DFT results

Q: What does r²SCAN+rVV10 give for lanthanum scandium zirconium antimonide (La₂ScZrSb₄) (space group P2/m)?
A: The mean imaginary part of the interband dielectric function from 800 to 2500 nm is 8.6.